Computed values

Task: estimate the r2SCAN meta-GGA result for Cu3Te2 (No. 11).
Answer: λ_dip (reflectance) 660 nm and minimum reflectance of the dip 23 %